Simulation summary

V2GeC (space group P63/mmc) | optB86b-vdW | unit cell volume (Z = 2) 93.84 Å³ | volume per atom 11.73 Å³
La2MnTiO6 (space group P4/mmm) | PBEsol | unit cell volume 115.8 Å³ | number of formula units Z 1 | volume per atom 11.58 Å³
CoFeP2V2 (space group #26) | r2SCAN | volume of the conventional unit cell 135.4 Å³ | number of atoms in the cell 12
H2Pa (space group #225) | PBEsol | unit cell volume (Z = 4) 142.4 Å³
BePbSnTe3 (space group #44) | r2SCAN (remark: doubtful: it relaxed to a cell whose proportions differ from the given one's by over 8%) | unit-cell volume (12 atoms) 380.7 Å³
Y2CuGa (space group P4/mmm) | r2SCAN | volume of the conventional unit cell 87.40 Å³ | number of atoms in the cell 4
Al4Rh3 (space group #166) | r2SCAN+D3(BJ)-ATM | volume of the unit cell (hexagonal axes, 21 atoms) 304.2 Å³
BaGaGeH (space group P3m1) | r2SCAN+D3(BJ) | unit cell volume 83.55 Å³ | number of atoms in the cell 4 | volume per atom 20.89 Å³
MoAs (space group P-6m2) | r2SCAN | conventional cell volume 32.29 Å³ | number of atoms in the cell 2
TaIrSi (space group Pnma) | PBEsol | unit cell volume 174.8 Å³ | number of formula units Z 4 | volume per atom 14.57 Å³
Ga3BP3Sb (space group Pmm2) | LDA | conventional cell volume (8 atoms) 152.1 Å³ | volume per atom 19.02 Å³
aluminum nitride (AlN) (space group #136) | r2SCAN | cell volume 86.61 Å³ | number of formula units Z 4
Sn2ZrHfO6 (space group R3m) | MACE-MPA-0 (machine-learned potential) | unit cell volume (hexagonal axes) 455.7 Å³ | number of formula units Z 3 | volume per atom 15.19 Å³
CdPbSe2 (space group #123) | r2SCAN | volume of the conventional unit cell (Z = 1) 105.2 Å³
Hg2Mg2SeTe3 (space group #6) | PBEsol | volume of the conventional unit cell 259.1 Å³ | number of formula units Z 1 | volume per atom 32.38 Å³
LaMnGe3 (space group P63/mmc) | r2SCAN | volume of the unit cell 201.0 Å³ | number of formula units Z 2
AgLaO (space group #129) | PBEsol | conventional cell volume 123.3 Å³ | number of formula units Z 2 | volume per atom 20.56 Å³
Hg2Mg2Se3Te (space group #115) | PET-OMat-S (machine-learned potential) | unit cell volume (8 atoms) 241.9 Å³
S2Se4Ti3 (space group #164) | r2SCAN+rVV10 | cell volume V (Z = 1) 189.8 Å³ | volume per atom 21.09 Å³
Ag2Bi2S3Te3 (space group #8) | vdW-DF2 | cell volume 680.7 Å³ | number of atoms in the cell 20 | volume per atom 34.03 Å³
CsSbSr (space group #129) | r2SCAN+rVV10 | volume of the unit cell (Z = 2) 283.0 Å³
B6Ba2MgO12 (space group #148) | r2SCAN | cell volume V (hexagonal axes, 63 atoms) 720.7 Å³
MoPt2-type VPt2 (space group Immm) | PBE | unit cell volume (6 atoms) 88.20 Å³ | volume per atom 14.70 Å³
Ag3Cl2F6Sn (space group #12) | r2SCAN | unit cell volume (24 atoms) 409.2 Å³ | volume per atom 17.05 Å³
KO5V2 (space group #11) | PBEsol | unit-cell volume 271.4 Å³ | number of atoms in the cell 16
Pr2O2S (space group P-3m1) | r2SCAN | unit-cell volume 96.20 Å³ | number of atoms in the cell 5
Ru2PtCoAl4 (space group P4/mmm) | PET-OMat-S (machine-learned potential) | volume of the unit cell 107.0 Å³ | number of formula units Z 1
ScAuSn (space group P-6m2) | PBEsol | unit cell volume (3 atoms) 60.43 Å³
CHf3N2 (space group #12) | AM05 | cell volume V 280.2 Å³ | number of formula units Z 4 | volume per atom 11.68 Å³
LaTh2O4N (space group Cm) | r2SCAN | cell volume V 273.4 Å³ | number of atoms in the cell 16
AgScSe3Sr (space group #63) | r2SCANh | unit cell volume 578.1 Å³ | number of atoms in the cell 24 | volume per atom 24.09 Å³
lead(IV) sulfide (PbS2) (space group #140) | r2SCAN | volume of the conventional unit cell (Z = 4) 285.7 Å³